DFT results

With EAM (force field), we obtain for Pt2Ni3Co3 in Pmmm, no. 47 ((1,1) superlattice) a bulk modulus K of 200 GPa.
With r2SCAN, we obtain for SnCuCo2 in I4/mmm, no. 139 a bulk modulus K of 122 GPa.
Calculations on Fe2TbGeN in Cmcm, no. 63 with r2SCAN yield a bulk modulus K of 139 GPa.
Calculations on SrMn(SeO4)2 in R-3 with r2SCAN+U yield a bulk modulus K of 58 GPa.
With r2SCAN, we obtain for Cu5Mg8Y5 in Pmma, no. 51 a bulk modulus K of 58 GPa.
With r2SCAN, we obtain for Mg3SeS2 in Cc a bulk modulus K of 56 GPa.
With r2SCAN+U, we obtain for FeCoP2O7 in P1, no. 1 a bulk modulus K of 124 GPa.
Calculations on LiMgGeNbO6 in R3, no. 146 with PBEsol yield a bulk modulus K of 165 GPa.
Calculations on DyCoSn in Pnma with PBEsol yield a bulk modulus K of 101 GPa.
Calculations on Zn2Rh7Y3 in R-3m, no. 166 with r2SCAN yield a bulk modulus K of 163 GPa.
Calculations on Pt5ScP in P4/mmm, no. 123 with r2SCAN yield a bulk modulus K of 225 GPa.
With r2SCAN, we obtain for Ga4Ir5La2 in Fmmm, no. 69 a bulk modulus K of 151 GPa.
Calculations on Ga2Zr5C3 in R-3m, no. 166 with r2SCAN yield a bulk modulus K of 147 GPa.
With r2SCAN, we obtain for Zn2NiTi in F-43m, no. 216 a bulk modulus K of 148 GPa.
Calculations on GaHg2AgS4 in I-42m, no. 121 with PET-OMAD-S (machine-learned potential) yield a bulk modulus K of 63 GPa.
Calculations on Sc2Mn3Rh in P63/mmc with r2SCAN yield a bulk modulus K of 92 GPa.